1. K6Mn9Te4O24 (P-1): r2SCAN+U (remark: the magnetic order is undecided) magnetic moment per formula unit 5.00 μB
2. Sr3LaWN5 (P1): r²SCAN magnetic moment per formula unit 0.00 μB
3. Zr3TiPd2 (Cmmm): r²SCAN magnetic moment per formula unit 0.00 μB
4. HfTiFe4 (F-43m): r2SCAN+rVV10 (remark: doubtful) magnetic moment per formula unit 7.08 μB
5. Na13Ca3C2P2 (P4/mmm): r²SCAN magnetic moment per formula unit 0.00 μB
6. V5PdPt4 (P4/mmm): r²SCAN magnetic moment per formula unit 0.00 μB
7. Na2HgF2 (I4/mmm): r2SCAN+rVV10 magnetic moment per formula unit 0.00 μB
8. La2TbTiO6 (Ibca): r2SCAN+U (remark: 4f moments left out; the magnetic order is undecided) magnetic moment per formula unit 0.00 μB